With PBE0, we obtain for the N_O–F_i complex in m-hafnia (remark: N_O–F_i(+2) can rearrange into a lower defect; the host may rearrange around N_O–F_i(+2); N_O–F_i can rearrange into a lower defect; the host may rearrange around F_i(0); F_i can rearrange into a lower defect) an association energy for (N_O-F_i)^+2 from N_O^+2 + F_i^0 (positive if bound) of 2.08 eV. Calculations on the S_O–v_Si complex in quartz (silicon dioxide) (P3_221, no. 154) with r2SCAN (remark: S_O(+2) may not be converged; the host may rearrange around S_O(+2)) yield an association energy for (S_O-v_Si)^+2 from S_O^+2 + v_Si^0 (positive if bound) of 12.79 eV. With r2SCAN, we obtain for the C_Si–Co_i complex in c-silicon an association energy for (C_Si-Co_i)^+1 from C_Si^0 + Co_i^+1 (positive if bound) of -0.17 eV and an association energy for (C_Si-Co_i)^0 from C_Si^0 + Co_i^0 (positive if bound) of 0.40 eV. With HSE06, we obtain for the Be_B–H_i complex in cubic boron arsenide an association energy for Fermi energy at the valence band edge (positive if bound) of 1.02 eV, an association energy for Fermi energy at mid-gap (positive if bound) of 0.74 eV, an association energy for Fermi energy at the conduction band edge (positive if bound) of -0.36 eV and an association energy for neutral defects (positive if bound) of 1.66 eV. Calculations on O on As's site next to Te on As's site in zinc-blende AlAs (F-43m) with HSE06 yield an association energy for (O_As-Te_As)^+2 from O_As^+1 + Te_As^+1 (positive if bound) of -0.19 eV. With HSE06, we obtain for N on B's site next to a vacancy of B in h-BN (P63/mmc) (remark: v_B can rearrange into a lower defect) an association energy for (N_B-v_B)^+1 from N_B^+1 + v_B^0 (positive if bound) of 2.94 eV, an association energy for (N_B-v_B)^0 from N_B^+1 + v_B^-1 (positive if bound) of 2.68 eV, an association energy for (N_B-v_B)^-1 from N_B^0 + v_B^-1 (positive if bound) of 1.33 eV and an association energy for (N_B-v_B)^-2 from N_B^0 + v_B^-2 (positive if bound) of 1.29 eV. Calculations on the B_C–Be_C complex in cubic diamond (carbon) with HSE06 yield an association energy for Fermi energy at the valence band edge (positive if bound) of 2.02 eV, an association energy for Fermi energy at mid-gap (positive if bound) of -0.58 eV, an association energy for Fermi energy at the conduction band edge (positive if bound) of -4.03 eV and an association energy for neutral defects (positive if bound) of 2.11 eV. With HSE06, we obtain for the N_As–H_i complex in zinc-blende gallium(III) arsenide an association energy for Fermi energy at the valence band edge (positive if bound) of 1.34 eV, an association energy for Fermi energy at mid-gap (positive if bound) of 1.34 eV and an association energy for neutral defects (positive if bound) of 1.68 eV.